C10H10N2O4 (space group P-1, triclinic) was studied in r2SCAN+rVV10, where its density-of-states mass of conduction electrons equals 4.8 m_e, its conduction-band effective DOS at 300 K equals 2.6e+20 cm⁻³, its gap to the next-higher conduction band equals 0.24 eV, its hole effective mass mp* equals 13 m_e, its DOS effective mass m*_DOS (holes) equals 9.3 m_e and its effective density of states in the valence band at 300 K equals 7.2e+20 cm⁻³.